Computed values

With DFT (PBE), we obtain for titania in Pnma, #62 a conventional cell volume (12 atoms) of 204.1 Å³ and a volume per atom of 17.01 Å³. With r2SCAN+rVV10, we obtain for Cs2MgSnTe4 in I-42m a unit cell volume (16 atoms) of 618.9 Å³. With r2SCAN+rVV10, we obtain for Ca2MnN2 in C2/m, #12 a cell volume of 308.4 Å³ and a number of formula units Z of 4. Calculations on Ga7P3As2Sb2 in R3m, #160 with r2SCAN meta-GGA yield a unit cell volume (hexagonal axes) of 978.8 Å³ and a number of atoms in the cell of 42. Calculations on Hg4SSeTe2 in I-42m with HSE06 hybrid DFT yield a cell volume of 503.9 Å³, a number of atoms in the cell of 16 and a volume per atom of 31.50 Å³. With HSE06 hybrid DFT, we obtain for Zr4C3O in Cmmm, #65 a unit cell volume (16 atoms) of 202.4 Å³ and a volume per atom of 12.65 Å³. Calculations on Ba2NiPtO6 in P-3m1, #164 with r2SCAN+rVV10 yield a unit-cell volume of 140.4 Å³ and a number of formula units Z of 1. Calculations on NaMgH3 in Pnma with r2SCAN meta-GGA yield a cell volume of 219.6 Å³, a number of atoms in the cell of 20 and a volume per atom of 10.98 Å³. With r2SCAN+rVV10, we obtain for Rb4RaAs2 in I2_12_12_1, #24 a unit cell volume of 1120 Å³ and a number of formula units Z of 4. With r2SCAN meta-GGA, we obtain for TaCoIr in P6_3/mmc, #194 a volume of the conventional unit cell of 83.34 Å³ and a number of formula units Z of 2. Calculations on monoclinic ferric sulphate with HSE06 hybrid DFT yield a unit-cell volume (Z = 4) of 849.3 Å³. Calculations on Ag2InGaO4 in P-3m1, #164 with r2SCAN+D4 yield a volume of the conventional unit cell (8 atoms) of 106.0 Å³. Calculations on Pt2ZnCu5 in I4/mmm with PET-OMAD-S (machine-learned potential) yield a conventional cell volume of 199.8 Å³, a number of atoms in the cell of 16 and a volume per atom of 12.49 Å³. With DFT (PBEsol), we obtain for La7NdRh2Ag6 in Fmm2 a cell volume V (64 atoms) of 1670 Å³. With DFT (PBEsol), we obtain for Fe8Ag in I4/mmm, #139 a cell volume of 215.3 Å³ and a number of atoms in the cell of 18. Calculations on WMn3O8 in C2/m with PET-OMat-S (machine-learned potential) yield a cell volume of 270.0 Å³ and a number of atoms in the cell of 24. With r2SCAN meta-GGA, we obtain for AgTiTaO5 in C2/m, #12 a unit cell volume of 477.1 Å³, a number of formula units Z of 4 and a volume per atom of 14.91 Å³. With DFT (PBE), we obtain for PbCdSSe in P3m1, #156 a cell volume of 102.3 Å³ and a number of formula units Z of 1. Calculations on ErMg2 in P6_3/mmc, #194 with r2SCAN meta-GGA yield a unit cell volume (Z = 4) of 303.0 Å³ and a volume per atom of 25.25 Å³. Calculations on tantalum arsenide in P-62m, #189 with optB86b-vdW yield a cell volume V (6 atoms) of 120.2 Å³. Calculations on Pb2ZnS3 in P3m1, #156 with MACE-MPA-0 (machine-learned potential) yield a unit-cell volume (6 atoms) of 176.9 Å³. With DFT (PBEsol), we obtain for V2CoB in Cmcm a unit cell volume (Z = 4) of 164.6 Å³. With r2SCAN meta-GGA, we obtain for La3Y2TaN6 in C2/m, #12 a unit cell volume (Z = 2) of 365.8 Å³. With r2SCAN+rVV10, we obtain for Pt3Te in I4/mmm a volume of the unit cell (Z = 4) of 307.0 Å³. Calculations on ScAlIrO6 in P-31c with r2SCAN meta-GGA yield a cell volume of 192.2 Å³, a number of formula units Z of 2 and a volume per atom of 10.68 Å³. With DFT (PBEsol), we obtain for RaMg in Pm-3m a unit-cell volume (Z = 1) of 85.14 Å³ and a volume per atom of 42.57 Å³. Calculations on Ti5VRhNi in Pmm2, #25 with r2SCAN meta-GGA yield a cell volume of 118.6 Å³, a number of formula units Z of 1 and a volume per atom of 14.83 Å³. Calculations on HfCrMn in Imma, #74 with r2SCAN meta-GGA yield a unit-cell volume (Z = 4) of 190.2 Å³ and a volume per atom of 15.85 Å³. With r2SCAN meta-GGA, we obtain for Mg2HfZr3N6 in P3m1 a unit cell volume of 140.8 Å³ and a number of atoms in the cell of 12. With DFT (PBEsol), we obtain for CaPd2As2 in I4/mmm, #139 a cell volume of 185.8 Å³ and a number of formula units Z of 2. Calculations on ThNbN3 in Cmcm, #63 with r2SCAN meta-GGA yield a cell volume of 299.6 Å³ and a number of atoms in the cell of 20. With r2SCAN meta-GGA, we obtain for TiTaC2 in P4/mmm, #123 a volume of the conventional unit cell of 42.60 Å³ and a number of atoms in the cell of 4.